r2SCAN+rVV10 run on C₁₃H₉N₂O₃ReS in P-1, #2 finished: unit-cell volume (Z = 2) = 661.2 Å³, volume per atom = 11.40 Å³